Ag$_{2}$Li$_{2}$TiS$_{4}$ (I$\bar{4}$2m) was studied in PBEsol, where its heat of formation equals -0.90 eV/atom.

Within r2SCAN+rVV10, RbSi$_{3}$As$_{3}$ (Pmn2$_{1}$) is found to have a heat of formation of -0.30 eV/atom.

Within PET-OMat-S (machine-learned potential), MgSn5 (Cmmm) is found to have a heat of formation of -0.01 eV/atom.

Hf2TiN (Cmmm) was studied in PBEsol, where its heat of formation equals -0.89 eV/atom.

Cs3Ce2BiTe6 (C2/m) was studied in r2SCAN+rVV10, where its heat of formation equals -1.36 eV/atom.

PuBr3 (P63/m) was studied in r²SCAN (remark: doubtful: it includes the strain energy of another functional's geometry), where its heat of formation equals -2.06 eV/atom. As measured, PuBr3 (Cmcm) has a formation enthalpy of -187.2 kcal/mol (298 K).

Within PET-MAD-S 1.6+D3(BJ) (machine-learned potential), Mg$_{2}$AgSb (Fm$\bar{3}$m) is found to have a heat of formation of -0.15 eV/atom.

Pd2InBi (Pbcm) was studied in r²SCAN, where its heat of formation equals -0.40 eV/atom.